Simulation summary

Crystal	Space group	Method	Result	experiment
rhombohedral Bi2ClSe	R-3m	r2SCAN+rVV10	distance to the convex hull 40 meV/atom; crystal binding energy relative to isolated atoms 2.85 eV/atom; density of states at the Fermi level 0.11 per eV per atom; γ_band 1.00 mJ/(mol K²); mass density 6.97 g/cm3; formation energy E_f calculated with spin–orbit coupling (SOC) -0.523 eV/atom	-
tetragonal GeMgP2	P-4m2	r²SCAN	heat capacity Cv at 50 K 16.8 J/(mol K); heat capacity Cv at 100 K 42.0 J/(mol K); heat capacity Cv at 200 K 74.4 J/(mol K); heat capacity Cv at 298 K 86.8 J/(mol K); heat capacity Cv at 600 K 96.4 J/(mol K); heat capacity Cv at 1000 K 98.4 J/(mol K)	-
CoNiV2P4	P-3m1	PBEsol+DMFT	electronic specific-heat coefficient γ 12.344 mJ/(mol K²)	-
Zr3CuS	Cmcm	r²SCAN	distance to the convex hull 18 meV/atom; crystal binding energy relative to isolated atoms 5.59 eV/atom; density of states at the Fermi level 0.97 per eV per atom; γ_band 11.45 mJ/(mol K²); mass density 6.39 g/cm3	-
monoclinic GaNi4Y4	C2/m	r²SCAN	distance to the convex hull 13 meV/atom; crystal binding energy relative to isolated atoms 4.68 eV/atom; density of states at the Fermi level 0.72 per eV per atom; γ_band 15.21 mJ/(mol K²); mass density 6.34 g/cm3	-
Ba2Sr3Ge3Si4	P-62m	r²SCAN	distance to the convex hull 2 meV/atom; crystal binding energy relative to isolated atoms 3.90 eV/atom; density of states at the Fermi level 0.24 per eV per atom; γ_band 6.8 mJ/(mol K²); mass density 4.42 g/cm3	-
hexagonal B2Ti	-	PBEsol+DMFT	electronic specific-heat coefficient γ 1.074 mJ/(mol K²)	Sommerfeld coefficient = 1.401 mJ/(mol K²)
ZrRuSi	P4/nmm	PBEsol+DMFT	electronic specific-heat coefficient γ 3.492 mJ/(mol K²)	-